{"formula": "Zr4Pd4Li3Ag", "sg": "Imm2", "xc": "r2SCAN meta-GGA", "remark": "doubtful: the cell and its end members may not have kept one structure", "mixing energy relative to ZrPdAg and ZrPdLi in the I4mm structure [meV per atom]": -11.71}